Simulation summary

* Bi3LaSe6 (space group #11): r2SCAN+rVV10 cell volume 584.8 Å³, number of atoms in the cell 20, volume per atom 29.24 Å³
* AgZn3InS5 (space group P1): r2SCAN+rVV10 cell volume V (20 atoms) 423.2 Å³
* C2Ge2Si3Zr (space group #156): SevenNet-0 (machine-learned potential) cell volume V 123.4 Å³, number of formula units Z 1, volume per atom 15.43 Å³
* cubic perovskite lead titanate: PBEsol volume of the conventional unit cell (5 atoms) 60.67 Å³, volume per atom 12.13 Å³